DFT results

Task: estimate the DFT-r2SCAN result for ZnZrP<sub>2</sub>O<sub>8</sub> (I-4m2).
Answer: average volume per atom 10.5 Å3/atom

Q: What does r2SCAN+rVV10 give for PbLi<sub>2</sub>SiTe<sub>4</sub> (I-42m)?
A: The magnetic moment is 0.00 Bohr magnetons per atom.

Q: What does DFT-r2SCAN give for the (10-10) face of 6H-SiC (P6<sub>3</sub>mc) (top layer half a plane of SiC, then SiC)?
A: The workfunction is 4.70 eV.
Experimentally, SiC (6H, P63mc) has a work function of 4.7 eV (300 K, n-type).

Q: What does DFT-r2SCAN give for ZnPt<sub>3</sub>Ca<sub>2</sub>Ge<sub>4</sub> (P-4m2)?
A: The DOS at the Fermi level (SOC included) is 0.39 per eV per atom.

Q: What does DFT-r2SCAN give for the (001) face of β-FeTiH (Pmma) (top layer half a plane of H, then Ti)?
A: The on-site magnetic moment μ of the outermost Ti atoms is 0.60 μB and the on-site magnetic moment μ of the outermost Fe atoms is 2.02 μB.

Q: What does DFT-HSE06 give for S substituting for Se (next to 3 Ba, 2 Ca and 1 Sr) in Ba2SrCaSe4 (P2/m) (1 in 24)?
A: The length of lattice vector a is 7.788 angstrom, the unit cell dimension b is 4.499 angstrom, the unit-cell edge length c is 7.807 angstrom, the mean dopant–neighbour distance over the 6 closest atoms is 3.131 angstrom and the change in average atomic volume is -0.433 %.

Task: estimate the r2SCAN+U+rVV10 result for MnRb<sub>2</sub>GeI<sub>6</sub> (P1).
Answer: magnetic moment 0.00 Bohr magnetons per atom

Q: What does r2SCAN+rVV10 give for Ca (I4/mmm)?
A: The elastic constant C<sub>44</sub> is 10.55 GPa.

Task: estimate the DFT-r2SCAN result for AlRhZnTa (F-43m).
Answer: density of states within about 0.2 eV of the Fermi energy 0.533 states/eV per atom, average v<sub>F</sub> 4.007 10⁵ m/s, direction-averaged ω<sub>p</sub> 4.280 eV and orientationally averaged ρλ figure of merit 11.64 10⁻¹⁶ Ω m²

Q: What does DFT-r2SCAN give for Al<sub>6</sub>CoFe<sub>5</sub> (P2/m)?
A: The volume dependence of the magnetic moment, ∂ln m/∂ln V is 1.92 and the modulus of hydrostatic compression is 115 GPa.

Q: What does DFT-r2SCAN give for Pd<sub>9</sub>CaSb<sub>2</sub> (P4/mmm)?
A: The interband imaginary permittivity ε″ at 3 eV is 12 and the interband imaginary permittivity ε″ at 5 eV is 6.2.

Task: estimate the r2SCAN+U result for VSnO<sub>4</sub> (Cmmm) (remark: without LO-TO splitting).
Answer: highest-frequency Γ mode without LO–TO splitting 789 cm^-1

Task: estimate the r2SCAN+rVV10 with HSE06 band edges result for the rhombohedral NaInS<sub>2</sub>(10-14)/rhombohedral CaSnO<sub>3</sub>(10-14) heterojunction.
Answer: valence band offset (NaInS<sub>2</sub> relative to CaSnO<sub>3</sub>) 1.78 eV and conduction band offset (NaInS<sub>2</sub> relative to CaSnO<sub>3</sub>) -0.22 eV

Task: estimate the DFT-r2SCAN result for a S–K defect pair (S<sub>O</sub>–K<sub>i</sub>) in low quartz (SiO<sub>2</sub>) (remark: S_O–K_i(+2) is lower with its parts further apart).
Answer: pairing energy (positive if bound) for (S<sub>O</sub>–K<sub>i</sub>) (q = +2) formed from S<sub>O</sub> (q = +1) + K<sub>i</sub> (q = +1) -0.97 eV

Q: What does r2SCAN+rVV10 with HSE06 band edges give for substitutional Mg on the Ga site (Mg<sub>Ga</sub>) in Ga<sub>2</sub>TeS<sub>2</sub> (Cc) (4a position (0.15, 0.41, 0.48), optimal growth conditions for forming this defect) (remark: further charges may be stable)?
A: The ΔH<sub>f</sub> (E<sub>F</sub> = E<sub>VBM</sub> + E<sub>g</sub>/2) is 0.75 eV.

Q: What does DFT-r2SCAN give for GaMn<sub>4</sub>V (C2/m)?
A: The volume dependence of the magnetic moment, ∂ln m/∂ln V is 0.78 and the modulus of hydrostatic compression is 90.5 GPa.